{"compound": "LuScAl2O6", "space_group": "P4/mmm", "method": "SevenNet-0 (machine-learned potential)", "cell volume V [Å³]": 98.66, "number of atoms in the cell": 10}
{"compound": "monoclinic In2HfF6", "space_group": "C2/m, #12", "method": "r2SCAN+rVV10", "volume of the conventional unit cell (Z = 2) [Å³]": 325.4}
{"compound": "orthorhombic Ti4TaV3Mn2", "space_group": "Amm2, #38", "method": "r²SCAN", "conventional cell volume [Å³]": 290.3, "number of formula units Z": 2}
{"compound": "tetragonal AgXeI", "space_group": "P4/nmm, #129", "method": "r2SCAN+D4", "unit cell volume [Å³]": 251.2, "number of formula units Z": 2, "volume per atom [Å³]": 41.86}
{"compound": "SnCSi6", "space_group": "R3m", "method": "GFN1-xTB (tight binding)", "cell volume (hexagonal axes) [Å³]": 474.3, "number of atoms in the cell": 24, "volume per atom [Å³]": 19.76}
{"compound": "tetragonal niobium disulfide", "space_group": "P42/mnm, #136", "method": "GGA-PBEsol", "conventional cell volume (6 atoms) [Å³]": 118.4}
{"compound": "kotulskite (PdTe)", "space_group": "P63/mmc", "method": "r²SCAN", "unit cell volume (Z = 2) [Å³]": 87.01}
{"compound": "tetragonal CaCuSnO4", "space_group": "I4mm, #107", "method": "PBE+D3(BJ)", "cell volume V (14 atoms) [Å³]": 170.1}
{"compound": "trigonal HfSn2Te6", "space_group": "P-3m1, #164", "method": "BEEF-vdW", "unit cell volume (9 atoms) [Å³]": 309.8}
{"compound": "L21 Pd2TiAl", "method": "r2SCAN+rVV10", "conventional cell volume (Z = 4) [Å³]": 237.4, "volume per atom [Å³]": 14.84}
{"compound": "Zr2N2Te", "space_group": "P63/mmc", "method": "r²SCAN", "cell volume V [Å³]": 167.4, "number of atoms in the cell": 10}
{"compound": "tetragonal MgSc2SiO6", "space_group": "I4/m, #87", "method": "r²SCAN", "cell volume V [Å³]": 189.3, "number of formula units Z": 2}